{"compound": "cubic intermetallic TiW", "space_group": "Pm-3m, no. 221", "method": "PBE", "conventional cell volume [Å³]": 32.08, "number of formula units Z": 1}
{"compound": "tetragonal intermetallic NbOs", "space_group": "P4/mmm, no. 123", "method": "r2SCAN", "conventional cell volume [Å³]": 32.08, "number of formula units Z": 1, "volume per atom [Å³]": 16.04}
{"compound": "cubic TaCo3S4 (tantalum cobalt sulfide)", "space_group": "P-43m, no. 215", "method": "PBEsol", "remark": "not the ground state; doubtful: the run may have ended in a false, metastable or unconverged electronic or spin state", "conventional cell volume [Å³]": 143.9, "number of atoms in the cell": 8}
{"compound": "MoS2", "space_group": "R-3m", "method": "HSE06+D3(BJ)", "conventional cell volume (hexagonal axes, 9 atoms) [Å³]": 146.7}
{"compound": "monoclinic AlGa2BAs4", "space_group": "Cm, no. 8", "method": "PET-OMat-S (machine-learned potential)", "conventional cell volume (16 atoms) [Å³]": 336.0}
{"compound": "LiBaAs", "space_group": "P4/nmm", "method": "rev-vdW-DF2", "conventional cell volume [Å³]": 155.1, "number of formula units Z": 2}
{"compound": "triclinic GaIn3Te3Se", "space_group": "P1, no. 1", "method": "PET-MAD-S 1.6 (machine-learned potential)", "conventional cell volume [Å³]": 223.2, "number of atoms in the cell": 8}
{"compound": "rhombohedral AuPAsCl", "space_group": "R3m, no. 160", "method": "PBEsol", "conventional cell volume (hexagonal axes, Z = 3) [Å³]": 258.8, "volume per atom [Å³]": 21.57}
{"compound": "tetragonal Na3SbS4 (sodium thioantimonate)", "space_group": "I-42m, no. 121", "method": "r2SCAN", "conventional cell volume (Z = 2) [Å³]": 458.4}
{"compound": "monoclinic ZnCu2TeO6", "space_group": "C2/c, no. 15", "method": "r2SCAN+U", "conventional cell volume (40 atoms) [Å³]": 502.8}
{"compound": "cubic intermetallic Be5Pt", "space_group": "F-43m, no. 216", "method": "PET-OMAD-S (machine-learned potential)", "conventional cell volume (24 atoms) [Å³]": 209.9, "volume per atom [Å³]": 8.748}
{"compound": "PbGe7", "space_group": "P-4m2", "method": "HSE12", "conventional cell volume [Å³]": 197.9, "number of atoms in the cell": 8, "volume per atom [Å³]": 24.74}
{"compound": "rhombohedral In5P4As", "space_group": "R3m, no. 160", "method": "MACE-MPA-0 (machine-learned potential)", "conventional cell volume (hexagonal axes) [Å³]": 817.7, "number of formula units Z": 3}
{"compound": "Nb13Pd3", "space_group": "Amm2", "method": "r2SCAN", "conventional cell volume (Z = 2) [Å³]": 558.1}
{"compound": "monoclinic Mg2Cd4Se5Te", "space_group": "Cm, no. 8", "method": "PET-OMat-S (machine-learned potential)", "conventional cell volume (24 atoms) [Å³]": 720.6}
{"compound": "cubic perovskite lead titanate", "method": "PBE", "conventional cell volume (5 atoms) [Å³]": 62.51, "volume per atom [Å³]": 12.50}